Q: What does r2SCAN give for Mg4TiRh5 intermetallic [P4/mmm]?
A: The maximum ρλ over the transport axes is 14.3 ×10⁻¹⁶ Ω m².

Q: What does r2SCAN give for tantalum tungsten boride (Ta2WB2) [P4/mbm]?
A: The maximum ρλ over the transport axes is 31.5 ×10⁻¹⁶ Ω m².

Q: What does r2SCAN give for YNbNi intermetallic [Pmmn]?
A: The maximum ρλ over the transport axes is 47.2 ×10⁻¹⁶ Ω m².

Q: What does r2SCAN give for scandium rhodium carbide (Sc3RhC4) [Immm]?
A: The maximum ρλ over the transport axes is 93.7 ×10⁻¹⁶ Ω m².

Task: estimate the r2SCAN result for Hf2RhZn intermetallic [P4/mmm].
Answer: maximum ρλ over the transport axes 14.7 ×10⁻¹⁶ Ω m²

Task: estimate the r²SCAN+rVV10 result for Sr2In3Bi3 intermetallic [Pmmm].
Answer: maximum ρλ over the transport axes 26.4 ×10⁻¹⁶ Ω m²

Task: estimate the r2SCAN result for SrAg6Sn6 intermetallic [Immm].
Answer: maximum ρλ over the transport axes 24.0 ×10⁻¹⁶ Ω m²

Q: What does r2SCAN give for MnPd6In3 intermetallic [P2_1/m]?
A: The maximum ρλ over the transport axes is 27.2 ×10⁻¹⁶ Ω m².

Q: What does r2SCAN give for Co3Zn5 intermetallic [Cmmm]?
A: The maximum ρλ over the transport axes is 13.0 ×10⁻¹⁶ Ω m² and the current spin polarisation P is 87 %.

Task: estimate the r2SCAN result for AcHg2Al2 intermetallic [P4/nmm].
Answer: maximum ρλ over the transport axes 27.7 ×10⁻¹⁶ Ω m²

Q: What does r2SCAN give for Pd2Cu5Au intermetallic [I4/mmm]?
A: The maximum ρλ over the transport axes is 11.0 ×10⁻¹⁶ Ω m².

Q: What does r2SCAN give for dysprosium cobalt carbide (DyCoC) [P4_2/mmc]?
A: The maximum ρλ over the transport axes is 117 ×10⁻¹⁶ Ω m².

Q: What does r2SCAN give for Co2Ga intermetallic [I4/mmm]?
A: The maximum ρλ over the transport axes is 10.0 ×10⁻¹⁶ Ω m² and the current spin polarisation P is 78 %.

Task: estimate the r2SCAN result for Sr3Pd2Au3 intermetallic [Cmcm].
Answer: maximum ρλ over the transport axes 37.5 ×10⁻¹⁶ Ω m²

Q: What does r2SCAN give for Na2Tl7 intermetallic [P-31m]?
A: The maximum ρλ over the transport axes is 20.1 ×10⁻¹⁶ Ω m².

Q: What does r2SCAN give for titanium selenide (TiSe) [Pnma]?
A: The maximum ρλ over the transport axes is 81.4 ×10⁻¹⁶ Ω m².

Q: What does r2SCAN give for SrMgIrZn [R3m]?
A: The maximum ρλ over the transport axes is 28.6 ×10⁻¹⁶ Ω m².

Q: What does r²SCAN+rVV10 give for BaSbF [P2_1/m]?
A: The maximum ρλ over the transport axes is 636 ×10⁻¹⁶ Ω m².

Task: estimate the r2SCAN result for ErNb6Sn5 [R-3m].
Answer: maximum ρλ over the transport axes 111 ×10⁻¹⁶ Ω m²

Task: estimate the r2SCAN result for Mg2Zr3PdPt2Al [Amm2].
Answer: maximum ρλ over the transport axes 32.2 ×10⁻¹⁶ Ω m²

Q: What does r2SCAN give for Sc5PdIn4 intermetallic [P4/mmm]?
A: The maximum ρλ over the transport axes is 21.8 ×10⁻¹⁶ Ω m² and the current spin polarisation P is 4 %.

Q: What does r2SCAN give for hexagonal BaTiS3 [P6_3/mmc]?
A: The maximum ρλ over the transport axes is 495 ×10⁻¹⁶ Ω m².

Q: What does r2SCAN give for La2AgZn4In3 intermetallic [P-4m2]?
A: The maximum ρλ over the transport axes is 23.5 ×10⁻¹⁶ Ω m².

Q: What does r2SCAN give for yttrium scandium hafnium phosphide (YScHf2P4) [P2/m]?
A: The maximum ρλ over the transport axes is 15.4 ×10⁻¹⁶ Ω m².

Q: What does r2SCAN give for Ti3PO2 [P-3m1]?
A: The maximum ρλ over the transport axes is 23.0 ×10⁻¹⁶ Ω m².

Task: estimate the r2SCAN result for Y2Pd4SnGe3 [P-4m2].
Answer: maximum ρλ over the transport axes 15.5 ×10⁻¹⁶ Ω m²

Task: estimate the r²SCAN+rVV10 result for Ca2RhBi2 intermetallic [C2/m].
Answer: maximum ρλ over the transport axes 33.2 ×10⁻¹⁶ Ω m²

Task: estimate the r2SCAN result for Zr5AgSn3 intermetallic [P6_3/mcm].
Answer: maximum ρλ over the transport axes 52.3 ×10⁻¹⁶ Ω m²

Task: estimate the r2SCAN result for strontium silver aluminum germanide (Sr2Ag3AlGe4) [P-4m2].
Answer: maximum ρλ over the transport axes 101 ×10⁻¹⁶ Ω m²

Task: estimate the r2SCAN result for Pt6AgIn8 intermetallic [R-3].
Answer: maximum ρλ over the transport axes 19.6 ×10⁻¹⁶ Ω m²

Task: estimate the r2SCAN result for zirconium ruthenium antimonide (Zr5Ru6Sb) [Immm].
Answer: maximum ρλ over the transport axes 38.2 ×10⁻¹⁶ Ω m²

Task: estimate the r2SCAN result for SrNiIn6 intermetallic [P4/mmm].
Answer: maximum ρλ over the transport axes 24.7 ×10⁻¹⁶ Ω m²